| compound | symmetry | functional | lowest zone-center optical phonon frequency (negative if imaginary) [cm⁻¹] |
|---|---|---|---|
| orthorhombic Pb3CdTe4 (lead cadmium telluride) | Pmmm, #47 | r2SCAN | -42.78 |